Calculated properties

With r2SCAN meta-GGA, we obtain for ZrPdSb in Pnma a root mean square Fermi velocity of 3.42 10⁵ m/s and a largest plasma frequency divided by the smallest of 1.44.
With r2SCAN meta-GGA, we obtain for TaNb2O3 in P-62m a root mean square Fermi velocity of 3.90 10⁵ m/s.
With r2SCAN meta-GGA, we obtain for SnNb$_5$Se$_8$ in #12 a root mean square Fermi velocity of 2.62 10⁵ m/s and an intermediate plasma frequency ω$_p$ normalized to the smallest ω$_p$ of 1.7.